crystal  space group  case  theory  remark  result
cubic tungsten(VI) oxide  Im-3  p-type conduction  r2SCAN + SOC  The undoped crystal's own electrons and holes change the coefficient by 10 μV/K or more up to 10¹⁹ per cm³ at 900 K, and the second set's often at heavier doping and lower temperature too. Those values, of which some even have their sign reversed, hang on the gap, and on giving electrons and holes the same relaxation time. r2SCAN usually makes a gap too narrow. HSE06 gives these bands a gap of 1.89 eV  (PF/τ)_max (300 K) 36 ×10¹⁰ W/(m K² s); (PF/τ)_max (600 K) 57 ×10¹⁰ W/(m K² s); (PF/τ)_max (900 K) 71 ×10¹⁰ W/(m K² s)
tetragonal indium monosulfide  I4/mmm  n-type conduction  r2SCAN + SOC  The undoped crystal's own electrons and holes change the coefficient by 10 μV/K or more up to 10¹⁹ per cm³ at 600 K and up to 10²⁰ at 900 K, and the second set's often at heavier doping and lower temperature too. Those values hang on the gap, and on giving electrons and holes the same relaxation time. r2SCAN usually makes a gap too narrow. HSE06 gives these bands a gap of 0.63 eV  (PF/τ)_max (300 K) 9.1 ×10¹⁰ W/(m K² s); (PF/τ)_max (600 K) 27 ×10¹⁰ W/(m K² s); (PF/τ)_max (900 K) 49 ×10¹⁰ W/(m K² s)
orthorhombic Ti3SnO8  Immm  n-type conduction  HSE06 + SOC  -  (PF/τ)_max (300 K) 11 ×10¹⁰ W/(m K² s); (PF/τ)_max (600 K) 34 ×10¹⁰ W/(m K² s); (PF/τ)_max (900 K) 55 ×10¹⁰ W/(m K² s)
Cu2InAlSe4  I-42m  holes  r2SCAN + SOC  The undoped crystal's own electrons and holes change the coefficient by 10 μV/K or more up to 10¹⁹ per cm³ at 600 K and up to 10¹⁹ at 900 K, and the second set's often at heavier doping and lower temperature too. Those values, of which some even have their sign reversed, hang on the gap, and on giving electrons and holes the same relaxation time. r2SCAN usually makes a gap too narrow. HSE06 gives these bands a gap of 1.14 eV  (PF/τ)_max (300 K) 15 ×10¹⁰ W/(m K² s); (PF/τ)_max (600 K) 46 ×10¹⁰ W/(m K² s); (PF/τ)_max (900 K) 72 ×10¹⁰ W/(m K² s)
rhombohedral PbTa2V2O11  R-3m  n-type conduction  HSE06 + SOC  -  (PF/τ)_max (300 K) 12 ×10¹⁰ W/(m K² s); (PF/τ)_max (600 K) 27 ×10¹⁰ W/(m K² s); (PF/τ)_max (900 K) 35 ×10¹⁰ W/(m K² s)
tetragonal TaVO5  P4/n  p-type conduction  HSE06 + SOC  -  (PF/τ)_max (300 K) 32 ×10¹⁰ W/(m K² s); (PF/τ)_max (600 K) 61 ×10¹⁰ W/(m K² s); (PF/τ)_max (900 K) 79 ×10¹⁰ W/(m K² s)
Sr3Ga3TaSi2O14  P321  holes  HSE06 + SOC  -  (PF/τ)_max (300 K) 12 ×10¹⁰ W/(m K² s); (PF/τ)_max (600 K) 11 ×10¹⁰ W/(m K² s); (PF/τ)_max (900 K) 11 ×10¹⁰ W/(m K² s)
monoclinic SrCuSbTe3  P21/m  n-type conduction  r2SCAN + SOC  The undoped crystal's own electrons and holes change the coefficient by 10 μV/K or more up to 10¹⁸ per cm³ at 600 K and up to 10¹⁹ at 900 K, and the second set's often at heavier doping and lower temperature too. Those values hang on the gap, and on giving electrons and holes the same relaxation time. r2SCAN usually makes a gap too narrow. HSE06 gives these bands a gap of 0.89 eV  (PF/τ)_max (300 K) 4.2 ×10¹⁰ W/(m K² s); (PF/τ)_max (600 K) 9.9 ×10¹⁰ W/(m K² s); (PF/τ)_max (900 K) 16 ×10¹⁰ W/(m K² s)
thortveitite-type indium disilicate  -  p-type conduction  r2SCAN + SOC  The holes are so heavy that they may hop rather than move in bands, which the calculation assumes  (PF/τ)_max (300 K) 25 ×10¹⁰ W/(m K² s); (PF/τ)_max (600 K) 31 ×10¹⁰ W/(m K² s); (PF/τ)_max (900 K) 32 ×10¹⁰ W/(m K² s)
rhombohedral ordered CaSe0.5S0.5  R-3m  n-type conduction  r2SCAN + SOC  -  (PF/τ)_max (300 K) 11 ×10¹⁰ W/(m K² s); (PF/τ)_max (600 K) 30 ×10¹⁰ W/(m K² s); (PF/τ)_max (900 K) 54 ×10¹⁰ W/(m K² s)
Sn2Sb2Te5  P-3m1  electrons  HSE06 + SOC  -  peak relaxation-time-normalized power factor at room temperature with S at least 100 μV K⁻¹ in absolute value 3.4 ×10¹⁰ W/(m K² s)
CuIn3Sb2Te2  P-4m2  holes  r2SCAN + SOC  The undoped crystal's own electrons and holes change the coefficient by 10 μV/K or more up to 10¹⁹ per cm³ at 300 K, up to 10¹⁹ at 600 K and up to 10²⁰ at 900 K, and the second set's often at heavier doping and lower temperature too. Those values, of which some even have their sign reversed, hang on the gap, and on giving electrons and holes the same relaxation time. r2SCAN usually makes a gap too narrow  (PF/τ)_max (300 K) 4.4 ×10¹⁰ W/(m K² s); (PF/τ)_max (600 K) 12 ×10¹⁰ W/(m K² s); (PF/τ)_max (900 K) 19 ×10¹⁰ W/(m K² s)
ZnVO3F  P21/m  holes  r2SCAN + SOC  -  (PF/τ)_max (300 K) 33 ×10¹⁰ W/(m K² s); (PF/τ)_max (600 K) 44 ×10¹⁰ W/(m K² s); (PF/τ)_max (900 K) 45 ×10¹⁰ W/(m K² s)
MgCdTeSe  R3m  holes  r2SCAN + SOC  -  (PF/τ)_max (300 K) 5.6 ×10¹⁰ W/(m K² s); (PF/τ)_max (600 K) 11 ×10¹⁰ W/(m K² s); (PF/τ)_max (900 K) 17 ×10¹⁰ W/(m K² s)
orthorhombic Ba2PdH4  Pnma  n-type conduction  r2SCAN + SOC  -  (PF/τ)_max (300 K) 21 ×10¹⁰ W/(m K² s); (PF/τ)_max (600 K) 44 ×10¹⁰ W/(m K² s); (PF/τ)_max (900 K) 57 ×10¹⁰ W/(m K² s)
rhombohedral MgSc2HfS6  R3  p-type conduction  r2SCAN + SOC  -  (PF/τ)_max (300 K) 7.4 ×10¹⁰ W/(m K² s); (PF/τ)_max (600 K) 24 ×10¹⁰ W/(m K² s); (PF/τ)_max (900 K) 37 ×10¹⁰ W/(m K² s)